{"compound": "BeCdGe2As4", "space_group": "I-4", "method": "r2SCAN", "remark": "signs depend on the cell's orientation", "second-order nonlinear coefficient d14 [pm/V]": -159, "second-order nonlinear coefficient d31 [pm/V]": -33.2}
{"compound": "Ga5P3Te2S", "space_group": "Pmm2", "method": "r2SCAN", "remark": "signs depend on the cell's orientation", "second-order nonlinear coefficient d32 [pm/V]": 71.1, "second-order nonlinear coefficient d31 [pm/V]": -55.5, "second-order nonlinear coefficient d33 [pm/V]": -9.11}
{"compound": "PrBS3", "space_group": "Pna21", "method": "r2SCAN", "remark": "signs depend on the cell's orientation", "second-order nonlinear coefficient d32 [pm/V]": 22.0, "second-order nonlinear coefficient d33 [pm/V]": -19.2, "second-order nonlinear coefficient d31 [pm/V]": -3.13}
{"compound": "cinnabar (HgS)", "method": "r2SCAN", "remark": "signs depend on the cell's orientation", "second-order nonlinear coefficient d11 [pm/V]": -21.8}
{"compound": "Cu2GaBS4", "space_group": "I-4", "method": "r2SCAN", "remark": "signs depend on the cell's orientation", "second-order nonlinear coefficient d31 [pm/V]": -23.4, "second-order nonlinear coefficient d14 [pm/V]": -6.75}
{"compound": "B3AsO6", "space_group": "C2", "method": "r2SCAN", "remark": "signs depend on the cell's orientation", "second-order nonlinear coefficient d14 [pm/V]": -1.08, "second-order nonlinear coefficient d22 [pm/V]": -1.00, "second-order nonlinear coefficient d23 [pm/V]": 0.91, "second-order nonlinear coefficient d16 [pm/V]": -0.41}
{"compound": "BaGaAlO4", "space_group": "C2", "method": "r2SCAN", "remark": "signs depend on the cell's orientation", "second-order nonlinear coefficient d23 [pm/V]": 1.14, "second-order nonlinear coefficient d22 [pm/V]": -0.53, "second-order nonlinear coefficient d16 [pm/V]": -0.45, "second-order nonlinear coefficient d14 [pm/V]": -0.36}
{"compound": "SrCaLaBiO6", "space_group": "Pc", "method": "r2SCAN", "remark": "signs depend on the cell's orientation", "second-order nonlinear coefficient d32 [pm/V]": 2.06, "second-order nonlinear coefficient d31 [pm/V]": -1.49, "second-order nonlinear coefficient d12 [pm/V]": 1.17, "second-order nonlinear coefficient d11 [pm/V]": -1.15, "second-order nonlinear coefficient d13 [pm/V]": 0.43, "second-order nonlinear coefficient d33 [pm/V]": -0.37}
{"compound": "ordered MoSe0.5S1.5", "space_group": "P-6m2", "method": "r2SCAN", "remark": "signs depend on the cell's orientation", "second-order nonlinear coefficient d22 [pm/V]": 3.39}
{"compound": "La3CuGeS7", "space_group": "P63", "method": "r2SCAN", "remark": "signs depend on the cell's orientation", "second-order nonlinear coefficient d31 [pm/V]": 5.62, "second-order nonlinear coefficient d33 [pm/V]": -3.46}
{"compound": "BaBiO2(NO3)", "space_group": "Cm", "method": "r2SCAN", "remark": "signs depend on the cell's orientation", "second-order nonlinear coefficient d32 [pm/V]": -2.80, "second-order nonlinear coefficient d11 [pm/V]": -2.77, "second-order nonlinear coefficient d12 [pm/V]": -2.43, "second-order nonlinear coefficient d13 [pm/V]": 0.65, "second-order nonlinear coefficient d33 [pm/V]": -0.64, "second-order nonlinear coefficient d31 [pm/V]": -0.38}
{"compound": "Ca2AgBiS4 (calcium silver bismuth sulfide)", "space_group": "Fmm2", "method": "r2SCAN", "remark": "signs depend on the cell's orientation", "second-order nonlinear coefficient d31 [pm/V]": -124, "second-order nonlinear coefficient d33 [pm/V]": 25.0, "second-order nonlinear coefficient d32 [pm/V]": -12.0}
{"compound": "LaY3O6 (lanthanum yttrium oxide)", "space_group": "C2", "method": "r2SCAN", "remark": "signs depend on the cell's orientation", "second-order nonlinear coefficient d16 [pm/V]": -0.56, "second-order nonlinear coefficient d22 [pm/V]": 0.16, "second-order nonlinear coefficient d23 [pm/V]": 0.16, "second-order nonlinear coefficient d14 [pm/V]": 0.01}
{"compound": "NaSb3F10", "space_group": "P63", "method": "r2SCAN", "remark": "signs depend on the cell's orientation", "second-order nonlinear coefficient d33 [pm/V]": 0.39, "second-order nonlinear coefficient d31 [pm/V]": -0.19}
{"compound": "BiInO3", "space_group": "Pna21", "method": "r2SCAN", "remark": "signs depend on the cell's orientation", "second-order nonlinear coefficient d33 [pm/V]": -9.79, "second-order nonlinear coefficient d31 [pm/V]": -1.84, "second-order nonlinear coefficient d32 [pm/V]": -0.24}
{"compound": "P-phase Cu2MoS4", "method": "r2SCAN", "remark": "signs depend on the cell's orientation", "second-order nonlinear coefficient d14 [pm/V]": 11.1}
{"compound": "Y3WO6(BO3)", "space_group": "P63", "method": "r2SCAN", "remark": "signs depend on the cell's orientation", "second-order nonlinear coefficient d33 [pm/V]": -1.18, "second-order nonlinear coefficient d31 [pm/V]": 0.04}